hexagonal AlPdHo / r²SCAN / unit cell volume: 175.2 Å³ / number of formula units Z: 3 / volume per atom: 19.47 Å³
orthorhombic Sn3Ir2Rh in Pnma, orthorhombic / r²SCAN / unit-cell volume: 460.8 Å³ / number of formula units Z: 4 / volume per atom: 19.20 Å³
tetragonal MoCrO6 in P4/mmm, tetragonal / SevenNet-0 (machine-learned potential) / unit cell volume (Z = 1): 107.5 Å³ / volume per atom: 13.43 Å³
monoclinic HgK2Br3Cl in Cm, monoclinic / r²SCAN / unit cell volume: 461.5 Å³ / number of atoms in the cell: 14 / volume per atom: 32.97 Å³